Calculated properties

formula, theory, result
NiSb₂(101) [Pnnm]/Rb₂HgO₂(001) [I4/mmm] interface, r2SCAN+rVV10, shortest distance across the interface 3.70 angstrom; interface dipole potential 1.75 eV
Ima2 Sr2In2O5(100) on Fm-3m MgO(100), r2SCAN+rVV10, shortest distance across the interface 1.99 angstrom
Co₂Si(100) [Pnma]/ZrO₂(001) [P4₂/nmc] interface, r2SCAN+rVV10, shortest distance across the interface 1.84 angstrom; interface dipole potential -0.41 eV
Au(111) [Fm3̄m]/K₂PtCl₆(111) [Fm3̄m] interface, r2SCAN+rVV10, shortest distance across the interface 2.76 angstrom; interface dipole potential 0.193 eV
P63/mmc WS2(0001) on P63mc GaN(0001)A, r2SCAN+rVV10, shortest distance across the interface 1.61 angstrom
Fm-3m NbN(100) on R-3 Te4O9(0001), r2SCAN+rVV10, shortest distance across the interface 1.83 angstrom; interface dipole potential -1.28 eV
HfTe₂(0001) [P3̄m1]/Bi₂In₄S₉(101) [P2₁/m] interface, r2SCAN+rVV10, shortest distance across the interface 3.36 angstrom; interface dipole potential -0.23 eV
In₂Se₃(101̄0) [P6₁]/GeO₂(101̄1) [P3₁21] interface, r2SCAN+rVV10, shortest distance across the interface 2.01 angstrom
Nb₃B₄(001) [Immm]/SiS₂(110) [Ibam] interface, r2SCAN+rVV10, shortest distance across the interface 2.44 angstrom; interface dipole potential -0.828 eV
ScAl₃(110) [Pm3̄m]/SmSI(0001) [R3̄m] interface, r2SCAN+rVV10, shortest distance across the interface 3.24 angstrom; interface dipole potential -0.31 eV
LaRh₂(110) [Fd3̄m]/SiGe(110) [F4̄3m] interface, r2SCAN+rVV10, shortest distance across the interface 2.31 angstrom; interface dipole potential -1.48 eV
C2/m NbSb2(10-1) on I-42d CuPN2(110), r2SCAN+rVV10, shortest distance across the interface 2.12 angstrom; interface dipole potential -0.43 eV